Ra3MnTa2O9 (P-3m1) by r2SCAN+U => Ta quadrupolar coupling constant C$_{Q}$ (absolute value) 278 MHz, frequency of the uppermost Ta NQR line 59.6 MHz